Task: estimate the rev-vdW-DF2 result for CdSnSCl2 (space group Cmcm).
Answer: cell volume V (Z = 4) 493.5 Å³ and volume per atom 24.68 Å³

Task: estimate the SevenNet-l3i5 (machine-learned potential) result for Ni3Li (space group I4/mmm).
Answer: cell volume V 172.2 Å³, number of atoms in the cell 16 and volume per atom 10.76 Å³

Q: What does vdW-DF2 give for BiSb3SeTe5 (space group R3m)?
A: The cell volume V (hexagonal axes) is 1119 Å³ and the number of formula units Z is 3.

Task: estimate the DFT-r2SCAN result for GaSbNP (space group P3m1).
Answer: cell volume V 152.3 Å³ and number of atoms in the cell 8

Task: estimate the DFT-PBEsol result for Pd3Ga7 (space group Im-3m).
Answer: cell volume V 666.4 Å³ and number of formula units Z 4

Task: estimate the PBE+U result for Li2FeZrF8 (space group I-4).
Answer: cell volume V (Z = 2) 266.2 Å³ and volume per atom 11.09 Å³

Q: What does DFT-r2SCAN give for two-layer pseudowollastonite (CaSiO3)?
A: The cell volume V (Z = 12) is 792.0 Å³ and the volume per atom is 13.20 Å³.

Task: estimate the r2SCAN+rVV10 result for La2S3 (space group Cmcm).
Answer: cell volume V (Z = 4) 531.8 Å³ and volume per atom 26.59 Å³

Task: estimate the DFT-r2SCAN result for Cr2Rh3Cu (space group P4/mmm).
Answer: cell volume V 79.56 Å³ and number of atoms in the cell 6

Task: estimate the DFT-HSE06 result for Ti4Zn2Al3Ga3 (space group Cm).
Answer: cell volume V 370.4 Å³ and number of formula units Z 2

Q: What does r2SCAN+U give for MnFeF6 (space group P2/c)?
A: The cell volume V (16 atoms) is 201.0 Å³.

Q: What does HISS give for LaRhGa4SiGe (space group P4mm)?
A: The cell volume V is 147.0 Å³ and the number of atoms in the cell is 8.

Q: What does DFT-r2SCAN give for V2SnC MAX phase (space group P63/mmc)?
A: The cell volume V is 107.9 Å³ and the number of atoms in the cell is 8.

Q: What does DFT-r2SCAN give for Ba3Ti2O7 (space group Fmm2)?
A: The cell volume V is 691.0 Å³ and the number of formula units Z is 4.

Task: estimate the DFT-r2SCAN result for pyrite-type PdN2 (space group Pa-3).
Answer: cell volume V (Z = 4) 127.3 Å³ and volume per atom 10.61 Å³

Task: estimate the DFT-r2SCAN result for Ag4Au4In (space group I4/mmm).
Answer: cell volume V 320.6 Å³ and number of atoms in the cell 18